r²SCAN run on AgPtRh (#129) finished: wavelength (dip in reflectance) = 430 nm, reflectance (dip in reflectance) = 64 %
LDA run on AlCdCl4 (#2), 2D sheet, 2 layers finished: surface electron affinity = 3.85 eV
r²SCAN run on PtNi4Mn (#65) finished: permittivity at 633 nm (ε1) = -11, permittivity at 633 nm (ε2) = 27
HSE06+SOC run on SnIn2ZnAs4 (#121), electron carriers finished: highest power factor over relaxation time (300 K) = 0.72 ×10¹⁰ W/(m K² s), highest power factor over relaxation time (600 K) = 2.0 ×10¹⁰ W/(m K² s), highest power factor over relaxation time (900 K) = 4.8 ×10¹⁰ W/(m K² s)
HSE06+BSE run on Ta2SrO6 (#12) finished: binding energy of the lowest direct exciton = 1.069 eV, energy of the lowest bright exciton = 4.889 eV, refractive index at 589 nm with excitons = 2.025
r²SCAN run on Ir2La5O12 (#12) finished: energy of formation = -2.81 eV/atom
r²SCAN run on Zn4ZrBa (#191) finished: mean Bader basin volume (Ba) = 30.9 Å³, mean Bader basin volume (Zr) = 15.9 Å³, mean Bader basin volume (Zn) = 21.6 Å³
r²SCAN with HSE06 band edges run on 10H-ZnS (#186), Zn interstitial, in the growth that favours it most (remark: further charges may be stable) finished: formation energy with Fermi level at valence band top (charge +2) = -1.29 eV, formation energy with Fermi level at valence band top (charge +1) = 0.95 eV, formation energy with Fermi level at valence band top (charge 0) = 3.33 eV